Simulation summary

1. a-Ta–Al–Ba–O (20.2 at.% Ta, 8.8 at.% Al, 3.6 at.% Ba and 67.4 at.% O): r2SCAN+rVV10 (remark: a learned potential made the glass; this method failed its lab check; its conductivities tend to be low) Allen-Feldman thermal conductivity (600 K) 0.737 W/(m K)
2. orthorhombic ZnMnCrS4 [#74], at 600 K: DFT-r2SCAN median free path (heat carriers) 47 nm, median speed (heat carriers) 3.3 km/s, median lifetime (heat carriers) 13 ps